Simulation summary

| Formula | Space group | Theory | Result |
|---|---|---|---|
| MgNi<sub>4</sub>Zr | F-43m | r2SCAN meta-GGA | volume of the conventional unit cell 314.9 Å³; number of formula units Z 4 |
| Cu<sub>4</sub>Mo | I4/mmm | r2SCAN meta-GGA | volume of the unit cell 123.1 Å³; number of atoms in the cell 10; volume per atom 12.31 Å³ |